DFT results

β-MgMoO₄ (#12), (010) facet by r2SCAN meta-GGA → surface energy 0.5 J/m²
palladium gallium arsenide (Pd₅GaAs) (#123), (100) facet, terminated by a half layer of Pd₂Ga over Pd₃As by r2SCAN meta-GGA → surface energy 1.3 J/m²
Ta2VFe3 (P63/mmc), (10-10) surface, 4.2 Å film by PBEsol+SOC (remark: doubtful) → surface energy 3.4 J/m²
Sc₃As₂Se (#71), (105) facet by r2SCAN meta-GGA → surface energy 0.8 J/m²
tantalum gallium carbide (Ta₄GaC₃) (#194), (202̄3) facet by r2SCAN meta-GGA → surface energy 2.5 J/m²
ordered Cd₀.₄Zn₀.₆O (#33), (110) facet by r2SCAN meta-GGA → surface energy 1.1 J/m²
silver bismuth copper selenide (Ag₂BiCuSe₄) (#121), (211) facet by r2SCAN+rVV10 → surface energy 0.4 J/m²
LiCd2 (P6222), (10-13) surface by r2SCAN meta-GGA → surface energy 0.6 J/m²
normal spinel MgIn₂S₄, (110) facet, terminated by a half layer of S over a half layer of In, a half layer of S and MgInS₂ by r2SCAN meta-GGA → surface energy 0.7 J/m²
thorium carbide (Th₂C) (#166), (0001) facet by r2SCAN meta-GGA → surface energy 0.8 J/m²
ordered Zn₆Ga₀.₅Al₁.₅Sb₄Te₅ (#1), (011̄) facet by r2SCAN meta-GGA (remark: may be polar) → surface energy 0.4 J/m²
La-Cu-Ga compound LaCuGa₃ (#107), (110) facet by r2SCAN meta-GGA → surface energy 1.2 J/m²
YMgInS4 (P4122), (110) surface by r2SCAN+rVV10 (remark: may be polar) → surface energy 0.9 J/m²
barium vanadium nickel arsenide (BaVNiAs₂) (#119), (100) facet, film thickness 4.0 Å by r2SCAN meta-GGA → surface energy 1.0 J/m²
In₂Ga₃N₃As₂ (#8), (010) facet, film thickness 3.6 Å by HSE06 hybrid DFT (remark: doubtful: it includes the strain energy of another functional's geometry) → surface energy 0.4 J/m²
neodymium nickel oxide (Nd₄Ni₃O₈) (#139), (101) facet, terminated by a half layer of O over Nd, O, Nd, O and NiO by r2SCAN+U → surface energy 1.4 J/m²
Na₃C₄S (#71), (001) facet, another cut of the same face by r2SCAN meta-GGA → surface energy 0.3 J/m²
Ti-Ni-Cu compound TiNi₅Cu₂ (#139), (100) facet, film thickness 7.2 Å by MACE-MPA-0 (machine-learned potential) → surface energy 2.1 J/m²
tantalum rhodium germanide (TaRhGe) (#62), (112) facet by r2SCAN meta-GGA → surface energy 2.0 J/m²
zirconium germanide (Zr₅Ge₃) (#193), (0001) facet, terminated by a half layer of Zr over Zr₃Ge₃ by r2SCAN meta-GGA → surface energy 1.8 J/m²
barium cadmium tantalum oxide (Ba₂CdTaO₆) (#225), (331) facet, another cut of the same face by r2SCAN meta-GGA → surface energy 1.0 J/m²
Ta-Ni compound TaNi₅ (#12), (100) facet, film thickness 3.8 Å by HSE12s (remark: doubtful: it includes the strain energy of another functional's geometry) → surface energy 2.3 J/m²
yttrium palladium silicide (Y₂PdSi₃) (#69), (001) facet, terminated by a half layer of Y over 2 Si by r2SCAN meta-GGA → surface energy 1.7 J/m²
lithium cadmium tin telluride (Li₂CdSnTe₄) (#82), (100) facet by r2SCAN+rVV10 → surface energy 0.5 J/m²